Computed values

Formula, Space group, Theory, Result
monoclinic Ge7C, "Cm, #8", r2SCAN, conventional cell volume 317.8 Å³; number of formula units Z 2
tetragonal thallium indium telluride, -, r2SCAN, unit cell volume 545.5 Å³; number of formula units Z 4